Computed values

GdAlCl6 [C2] / r²SCAN+rVV10 / energy above the ground-state hull: 56 meV per atom / cohesive energy: 4.21 eV per atom / crystallographic density D_x: 3.14 g/cm3
ZnSnAs₂(110) [I4̄2d] on CdSe(110) [F4̄3m] / r²SCAN+rVV10 (remark: not checked against measurements) / VBO (film − the substrate): 0.82 eV / CBO (film − the substrate): 0.18 eV
La₆Co₂Pd [#162] / r²SCAN+rVV10 / V_zz(La): -3.01 ×10²¹ V/m² / electric field gradient asymmetry η at the lanthanum nucleus: 0.21 / La quadrupolar coupling constant C_Q (absolute value): 15.0 MHz / highest pure quadrupole resonance frequency of lanthanum: 3.20 MHz / V_zz(Co): -0.28 ×10²¹ V/m² / electric field gradient asymmetry η at the cobalt nucleus: 0.00
CeNi2As2 [P4/nmm] / r2SCAN / NN Ni–As separation: 2.37 angstrom / NN Ce–Ni separation: 3.11 angstrom
Sc2ZnIn [P4/mmm], +4.5% shear strain between [100] and [001] / HSE06 / lowest optical phonon frequency at Γ (imaginary shown as negative): 107.3 cm-1
Sc₄AuC₂Sb [#187] / r2SCAN / optical reflectivity R at 450 nm: 52 % / optical reflectivity R at 550 nm: 50 % / optical reflectivity R at 633 nm: 45 % / optical reflectivity R at 650 nm: 44 %
MnAl4, (110) film, about 9 Å thick ({210} on the underlying cubic axes), with Tl for the outermost Al / optPBE-vdW / magnetic moment per atom: 0.3 Bohr magnetons per atom
Ba2CuScO4 [P4/mmm] / r²SCAN+U / elongation of the Wulff polyhedron: 1.19 / flatness of the crystal's equilibrium form: 1 / surface area fraction of the dominant form on the equilibrium crystal shape: 46 % / mean specific surface energy of the Wulff polyhedron: 0.94 J m-2 / 5 nm particle formation energy: -2.745 eV per atom / Wulff shape sphericity Ψ: 0.948